Computed values

PBEsol gives Ge₃P₄ [P31c] a cell volume V (28 atoms) of 595.4 Å³.
BEEF-vdW predicts that GeP (germanium phosphide) [R-3m] has a cell volume V (hexagonal axes) of 283.5 Å³ and a number of formula units Z of 6.